* potassium copper oxide (KCu3O2) (#164): HSE06 cell volume V 119.4 Å³, number of formula units Z 1, volume per atom 19.90 Å³
* rubidium cerium beryllium selenide (RbCeBeSe4) (#11): r2SCAN+rVV10 conventional cell volume 372.3 Å³, number of formula units Z 2, volume per atom 26.59 Å³
* rubidium indium telluride (RbInTe) (#62): r2SCAN cell volume (12 atoms) 491.4 Å³
* molybdenum chromium boride (MoCrB2) (#119): r2SCAN unit cell volume 151.2 Å³, number of atoms in the cell 16, volume per atom 9.450 Å³
* hexagonal TiB2: HSE06 unit cell volume 25.18 Å³, number of formula units Z 1
* barium zinc tantalum oxide (Ba3ZnTa2O9) (#164): r2SCAN unit-cell volume 206.1 Å³, number of atoms in the cell 15, volume per atom 13.74 Å³
* intermetallic ThScAl (#99): r2SCAN volume of the conventional unit cell (Z = 2) 144.3 Å³
* intermetallic YPd5Sn (#123): HISS volume of the unit cell (Z = 1) 125.4 Å³, volume per atom 17.91 Å³
* In5GaAs2P2Sb2 (#5): r2SCAN+rVV10 volume of the conventional unit cell 676.0 Å³, number of formula units Z 2
* manganese iron tantalum oxide (Mn2FeTaO6) (#146): r2SCAN+U conventional cell volume (hexagonal axes) 339.6 Å³, number of formula units Z 3, volume per atom 11.32 Å³
* indium aluminum phosphide (In2AlP3) (#156): SevenNet-0 (machine-learned potential) unit cell volume 146.7 Å³, number of formula units Z 1, volume per atom 24.44 Å³
* WMoPAs3 (Cm): PBEsol volume of the conventional unit cell 192.0 Å³, number of formula units Z 2
* ordered Sn0.75Si0.25O2 (#65): PBE unit cell volume 272.5 Å³, number of atoms in the cell 24, volume per atom 11.36 Å³
* galena (PbS) (Fm-3m): optB86b-vdW unit-cell volume (Z = 4) 210.2 Å³
* Ga4P3Sb (#121): MACE-MPA-0 (machine-learned potential) conventional cell volume 365.2 Å³, number of formula units Z 2, volume per atom 22.82 Å³
* ordered Mg0.4Cd0.6S (#166): HSE06 cell volume (hexagonal axes) 576.2 Å³, number of atoms in the cell 30, volume per atom 19.21 Å³
* intermetallic BaLa2Pd9 (#166): r2SCAN cell volume V (hexagonal axes) 705.2 Å³, number of atoms in the cell 36, volume per atom 19.59 Å³
* NiAs-type AuSn: LAK unit cell volume 99.64 Å³, number of atoms in the cell 4
* CuAl3 (R-3m): PBE unit cell volume (hexagonal axes) 182.4 Å³, number of atoms in the cell 12, volume per atom 15.20 Å³
* CO2 (#181): SevenNet-l3i5 (machine-learned potential) cell volume V 75.31 Å³, number of formula units Z 3, volume per atom 8.367 Å³
* Ba2HgSbBi (#36): PBEsol unit cell volume (20 atoms) 744.7 Å³
* zirconium tungsten germanide (Zr2WGe2) (#127): r2SCAN unit cell volume 177.7 Å³, number of formula units Z 2
* intermetallic Ta3W2Nb (#65): PBEsol cell volume V 404.7 Å³, number of formula units Z 4
* intermetallic FePt2Mn (#65): HSE12s volume of the unit cell (Z = 2) 121.2 Å³
* intermetallic Au2In3Sn (#115): r2SCAN+SOC unit cell volume 142.8 Å³, number of formula units Z 1, volume per atom 23.80 Å³
* B4As3P (#215): AM05 unit-cell volume (Z = 1) 104.5 Å³, volume per atom 13.06 Å³
* PtPbSeTe (#31): r2SCAN+rVV10 unit cell volume 203.0 Å³, number of formula units Z 2
* D022 ZrAl3: PBE unit cell volume (Z = 2) 141.4 Å³, volume per atom 17.67 Å³
* RbCdAs3O6 (Pbcm): r2SCAN unit cell volume 858.0 Å³, number of atoms in the cell 44
* LiAlSiSe4 (#82): HSE12 conventional cell volume 338.1 Å³, number of formula units Z 2, volume per atom 24.15 Å³
* ordered Sc0.5In0.5N (#166): PBE cell volume V (hexagonal axes, 24 atoms) 294.7 Å³, volume per atom 12.28 Å³
* lithium vanadium chromium oxide (Li2VCrO4) (#12): PBE unit-cell volume (Z = 2) 141.5 Å³